First-principles data

## La$_8$Bi$_3$As$_3$ (C2, monoclinic)
r2SCAN+rVV10 results
resistivity times mean free path along worst axis: 53.2 ×10⁻¹⁶ Ω m²
spin polarisation of current: -13 %

## NiCr2TiO6 (R3)
r2SCAN+U and HSE06 results
elastic constant (C11): 367 GPa
elastic constant (C12): 162 GPa
elastic constant (C13): 153 GPa
elastic constant (C33): 328 GPa
elastic constant (C44): 117 GPa
elastic constant (C14): -3.3 GPa

## CsRhTe$_2$ (R$\bar{3}$m, rhombohedral)
DFT-r2SCAN results
energy of formation: -0.7 eV per atom

## Ta$_4$TiC$_2$N$_3$ (P3m1, trigonal)
DFT-HSE06 results
volume: 11 Å³ per atom

## KCuAm$_2$Se$_4$ (Cmcm, orthorhombic)
r2SCAN+rVV10 results
quadrupole coupling size (Cu): 8.61 MHz
highest NQR line (Cu): 4.84 MHz

## La$_2$CuAl (Imm2, orthorhombic)
DFT-r2SCAN results
volume: 25 Å³ per atom

## Cd3SnSe4 (I-42m)
DFT-PBEsol results
remark: doubtful: the cell is unstable against strain in DFT
elastic constant C11: 54.31 GPa
elastic constant C12: 43.24 GPa
elastic constant C13: 42.67 GPa
elastic constant C33: 53.84 GPa
elastic constant C44: -6.98 GPa

## Nb$_3$V$_4$Sn$_2$ (P$\bar{3}$m1, trigonal)
DFT-HSE06 results
remark: doubtful: it includes the strain energy of another functional's geometry
energy of formation: -0.1 eV per atom

## Ba$_2$ZnIn$_4$Ga$_3$ (P$\bar{4}$m2, tetragonal)
DFT-r2SCAN results
states at the Fermi level: 0.29 per eV per atom

## triclinic AlBe2GaP6Si2 (P1, No. 1)
DFT-PBEsol results
volume: 18 Å³ per atom

## PbHg2S3 (Cc)
r2SCAN0 results
onset of strong absorption (10 per μm): 3.064 eV
reflectance at 589 nm: 22.26 %
refractive index at 589 nm: 2.787
extinction coefficient at 589 nm: 0.000
refractive index at 193 nm: 2.387
extinction coefficient at 193 nm: 1.953

## Mo$_2$S$_3$ (P2$_1$/m, monoclinic)
r2SCAN-L results
energy of formation: -0.8 eV per atom
observed: formation enthalpy -98 kcal/mol (298 K)